When HgI2 [I-43m] is calculated with r²SCAN, the unit-cell volume is 2035 Å³ and the number of atoms in the cell is 36.
We ran HSE06 on CaIr₂O₆ [P-31m, trigonal] and found that its unit-cell volume (Z = 1) is 116.4 Å³.
We ran r²SCAN on Sc₂InGaN₄ [C2/m, monoclinic] and found that its unit-cell volume is 180.6 Å³ and its number of formula units Z is 2.
When Ni₂Sn [Fd-3m, cubic] is calculated with r²SCAN, the unit-cell volume (24 atoms) is 329.0 Å³.
When MgGeZnO3 [P3m1] is calculated with SevenNet-0 (machine-learned potential), the unit-cell volume (12 atoms) is 163.5 Å³ and the volume per atom is 13.62 Å³.
When La₂Ni₈RhAl [Cmmm, orthorhombic] is calculated with r²SCAN, the unit-cell volume is 352.3 Å³ and the number of formula units Z is 2.
When CuC₆O₄N₆H₄ [P2₁/c, monoclinic] is calculated with r2SCAN+rVV10, the unit-cell volume (42 atoms) is 415.0 Å³.
When NbGe₆ [P3, trigonal] is calculated with r²SCAN, the unit-cell volume (Z = 11) is 1656 Å³ and the volume per atom is 21.51 Å³.